Simulation summary

1. monoclinic MnCu3Fe6Al6 [#5]: MACE-MPA-0 (machine-learned potential) energy of mixing from Mn2Fe3Al3 and Cu2Fe3Al3 in the Immm structure 12.97 meV/atom